{"formula": "cubic beryllium mercury telluride (Be3HgTe4)", "sg": "P-43m, no. 215", "case": "-3% equibiaxial strain in (110)", "xc": "r²SCAN", "calculated E_gap [eV]": 1.1}
{"formula": "orthorhombic Ca5Se4S", "sg": "Immm, no. 71", "xc": "r²SCAN+rVV10", "specific heat c_v at 298 K [J/g·K]": 0.430}
{"formula": "Sr3Zn2Ge4", "sg": "C2/m", "xc": "r²SCAN", "D(E_F) [per eV per atom]": 0.19}
{"formula": "monoclinic LiCuCdGeS4", "sg": "Pc, no. 7", "xc": "r²SCAN", "density [g/cm^3]": 3.89, "decomposition energy (negative if stable) [meV per atom]": 1, "E_coh [eV atom⁻¹]": 3.54}
{"formula": "tetragonal V-Mo-Rh compound V5Mo4Rh", "sg": "P4/mmm, no. 123", "xc": "r²SCAN", "shortest V–Mo distance [Å]": 2.60, "shortest V–Rh distance [Å]": 2.66}
{"formula": "bcc W(110)/La3TaO7(001) stack", "xc": "r²SCAN+rVV10", "remark": "this method failed a lab check: work of separation", "separation work [J m-2]": 1.83}
{"formula": "melt-quenched amorphous Al0.53Si0.35Sr0.12O1.28N0.23", "xc": "a learned potential", "density [g/cm^3]": 2.991, "total atomic number density [atoms/nm³]": 77.426, "average cation coordination number": 4.517}
{"formula": "tetragonal Ti-W-Rh compound Ti2W2Rh", "sg": "I4/mmm, no. 139", "xc": "r²SCAN", "real permittivity ε′ at 633 nm": 0.88, "imaginary permittivity ε″ at 633 nm": 32}
{"formula": "HfFe5", "sg": "F-43m", "case": "+3.6% uniaxial strain along [110]", "xc": "PET-OMat-S (machine-learned potential)", "lowest optical phonon frequency at Γ (imaginary shown as negative) [1/cm]": 127.7}
{"formula": "rhombohedral aluminum titanium nitride (AlTiN2)", "sg": "R-3m, no. 166", "case": "dilute Ga impurity", "xc": "r²SCAN", "gallium heat of solution [eV]": 0.61, "solution energy of Ga at the solubility limit [eV]": 0.89, "misfit volume of Ga [Å^3]": 2.5}
{"formula": "monoclinic C2H4F2O6Pb2S2", "sg": "C2/c, no. 15", "xc": "r²SCAN + spin-orbit coupling", "energy separation of the spin-split valence bands [meV]": 0.00, "linear spin-splitting coefficient for holes [eV Å]": 0.00, "conduction-electron spin splitting [meV]": 0.00, "spin-splitting coefficient α_CB [eV Å]": 0.00}
{"formula": "hexagonal Sc-Zr-Cu-Ga compound ScZrCu4Ga2", "sg": "P-6m2, no. 187", "xc": "r²SCAN", "450 nm reflectance [%]": 49, "550 nm reflectance [%]": 50, "633 nm reflectance [%]": 45, "650 nm reflectance [%]": 43}